Crystal; Symmetry; System; Method; Initial-state term of the binding energy shift ΔE_B [eV]
La2SiO5; P21/c; La 3d core level, reference: fcc lanthanum, in space group 225; r2SCAN meta-GGA; -3.45